DFT results

Calculations on LaRuAuGe<sub>2</sub> (space group P4/nmm, tetragonal) with r2SCAN yield a theoretical band gap of 0.0 eV.

With r2SCAN, we obtain for Pu5Pt3 (space group P63/mcm) a theoretical band gap of 0.0 eV.

Calculations on SrLa3Cu2O8 (space group Amm2) with HSE06 yield a theoretical band gap of 0.8 eV.

With HSE06, we obtain for C18H32O22Y2 (space group P-1) a theoretical band gap of 3.4 eV.

Calculations on C4H6NiS6 (space group P21/c) with HSE06 yield a theoretical band gap of 1.9 eV.

Calculations on WO<sub>3</sub> (space group Pbcm, orthorhombic) with HISS yield a theoretical band gap of 3.3 eV. Experiment gives WO3 (P21/c) a band gap of 2.62 eV.

With HSE06, we obtain for C<sub>11</sub>H<sub>10</sub>Cl<sub>2</sub>CuIN<sub>2</sub>S<sub>2</sub> (space group P-1, triclinic) a theoretical band gap of 2.9 eV.

Calculations on ScNi<sub>6</sub>In<sub>6</sub> (space group Immm, orthorhombic) with r2SCAN yield a theoretical band gap of 0.0 eV.

Calculations on Nd2MoO6 (space group I41/acd) with HSE06 (remark: 4f levels left out) yield a theoretical band gap of 3.9 eV.

With r2SCAN-L, we obtain for Ba<sub>2</sub>Pt<sub>3</sub>CuSn<sub>4</sub> (space group P-4m2, tetragonal) (ε = +4.5% along [001], all other strain components zero) a theoretical band gap of 0.0 eV.

With r2SCAN+U, we obtain for La<sub>2</sub>CrO<sub>5</sub> (space group Pnma, orthorhombic) a theoretical band gap of 1.7 eV.

Calculations on RaSiO<sub>3</sub> (space group P2<sub>1</sub>2<sub>1</sub>2<sub>1</sub>, orthorhombic) with HSE06 yield a theoretical band gap of 5.8 eV.